When Cu2InAlTe4 (I-42m) is calculated with r2SCAN+rVV10, the K/μ is 2.32, the longitudinal sound velocity vL is 3.92 km/s, the speed of sound (transverse waves) is 2.05 km/s, the mean acoustic wave velocity is 2.30 km/s, the θ_Debye is 224 K and the κ_min is 0.48 W m-1 K-1.

We ran r2SCAN on the scandium iron nickel phosphide ScFeNiP2 (No. 119) (remark: metallic, and in good metals electrons carry most of the heat) and found that its K/μ is 1.71, its longitudinal sound velocity vL is 7.09 km/s, its speed of sound (transverse waves) is 4.06 km/s, its mean acoustic wave velocity is 4.51 km/s, its θ_Debye is 572 K and its κ_min is 1.5 W m-1 K-1.

When the rhodium boride Rh3B2 (No. 43) is calculated with r2SCAN (remark: metallic, and in good metals electrons carry most of the heat), the K/μ is 3.69, the longitudinal sound velocity vL is 5.91 km/s, the speed of sound (transverse waves) is 2.64 km/s, the mean acoustic wave velocity is 2.98 km/s, the θ_Debye is 392 K and the κ_min is 1.2 W m-1 K-1.

When Ac2NpN2Te2 (C2/m) is calculated with r2SCAN+rVV10, the K/μ is 1.83, the longitudinal sound velocity vL is 3.59 km/s, the speed of sound (transverse waves) is 2.02 km/s, the mean acoustic wave velocity is 2.24 km/s, the θ_Debye is 225 K and the κ_min is 0.48 W m-1 K-1.

When MnRuIrGe (F-43m) is calculated with r2SCAN (remark: metallic, and in good metals electrons carry most of the heat), the K/μ is 2.26, the longitudinal sound velocity vL is 5.45 km/s, the speed of sound (transverse waves) is 2.88 km/s, the mean acoustic wave velocity is 3.22 km/s, the θ_Debye is 400 K and the κ_min is 1.1 W m-1 K-1.

When the Fe-Co compound Fe7Co (No. 10) is calculated with r2SCAN (remark: metallic, and in good metals electrons carry most of the heat), the K/μ is 2.56, the longitudinal sound velocity vL is 5.88 km/s, the speed of sound (transverse waves) is 2.98 km/s, the mean acoustic wave velocity is 3.34 km/s, the θ_Debye is 439 K and the κ_min is 1.3 W m-1 K-1.

We ran r2SCAN on the yttrium copper oxide YCu2O4 (No. 88) and found that its K/μ is 2.45, its longitudinal sound velocity vL is 6.64 km/s, its speed of sound (transverse waves) is 3.42 km/s, its mean acoustic wave velocity is 3.83 km/s, its θ_Debye is 515 K and its κ_min is 1.5 W m-1 K-1.

We ran r2SCAN on ZnInGa3 (I4mm) (remark: metallic, and in good metals electrons carry most of the heat) and found that its K/μ is 3.02, its longitudinal sound velocity vL is 3.50 km/s, its speed of sound (transverse waves) is 1.68 km/s, its mean acoustic wave velocity is 1.89 km/s, its θ_Debye is 209 K and its κ_min is 0.53 W m-1 K-1.

We ran r2SCAN on Sc4AsTe3 (No. 139) (remark: metallic, and in good metals electrons carry most of the heat) and found that its K/μ is 1.79, its longitudinal sound velocity vL is 4.71 km/s, its speed of sound (transverse waves) is 2.66 km/s, its mean acoustic wave velocity is 2.96 km/s, its θ_Debye is 304 K and its κ_min is 0.66 W m-1 K-1.

When KSbO3 (No. 148) is calculated with r2SCAN, the K/μ is 2.08, the longitudinal sound velocity vL is 5.29 km/s, the speed of sound (transverse waves) is 2.86 km/s, the mean acoustic wave velocity is 3.19 km/s, the θ_Debye is 382 K and the κ_min is 0.99 W m-1 K-1.

When the Ca-Mg-Ga compound CaMg3Ga2 (No. 71) is calculated with r2SCAN (remark: metallic, and in good metals electrons carry most of the heat), the K/μ is 1.37, the longitudinal sound velocity vL is 5.35 km/s, the speed of sound (transverse waves) is 3.26 km/s, the mean acoustic wave velocity is 3.60 km/s, the θ_Debye is 379 K and the κ_min is 0.83 W m-1 K-1.

When the Pu-Ni compound PuNi4 (No. 12) is calculated with r2SCAN (remark: metallic, and in good metals electrons carry most of the heat), the K/μ is 2.34, the longitudinal sound velocity vL is 4.52 km/s, the speed of sound (transverse waves) is 2.36 km/s, the mean acoustic wave velocity is 2.64 km/s, the θ_Debye is 329 K and the κ_min is 0.90 W m-1 K-1.

When Sr3Al2NbO9 (P-3m1) is calculated with r2SCAN (remark: metallic, and in good metals electrons carry most of the heat), the K/μ is 1.66, the longitudinal sound velocity vL is 7.78 km/s, the speed of sound (transverse waves) is 4.50 km/s, the mean acoustic wave velocity is 4.99 km/s, the θ_Debye is 657 K and the κ_min is 1.8 W m-1 K-1.

When orthorhombic perovskite CuSeO3 is calculated with r2SCAN, the K/μ is 1.42, the longitudinal sound velocity vL is 4.51 km/s, the speed of sound (transverse waves) is 2.72 km/s, the mean acoustic wave velocity is 3.00 km/s, the θ_Debye is 393 K and the κ_min is 1.1 W m-1 K-1.

We ran r2SCAN+rVV10 on C11H12Cl2 (No. 2) and found that its K/μ is 1.59, its longitudinal sound velocity vL is 3.52 km/s, its speed of sound (transverse waves) is 2.06 km/s, its mean acoustic wave velocity is 2.28 km/s, its θ_Debye is 314 K and its κ_min is 0.91 W m-1 K-1.

We ran r2SCAN+rVV10 on Mg2CdSeS2 (Cmc21) and found that its K/μ is 3.27, its longitudinal sound velocity vL is 4.86 km/s, its speed of sound (transverse waves) is 2.27 km/s, its mean acoustic wave velocity is 2.55 km/s, its θ_Debye is 262 K and its κ_min is 0.62 W m-1 K-1.